DFT results

RbZn<sub>2</sub>Sb<sub>2</sub> in I4/mmm, temperature: 300
functional: PET-MAD, anharmonic (SCPH), static frequency at 300 K, on a structure that the potential relaxed and DFT didn't
static frequency of the lowest Γ-point optical phonon at room temperature from SCPH with a machine-learned potential: 58 cm⁻¹